DFT results

[PET-OMat-S (machine-learned potential)] NbRuSi [I4mm]: volume = 14.7 Å³/atom
[r2SCANh] sulvanite Cu₃NbSe₄ [No. 215]: volume = 22.8 Å³/atom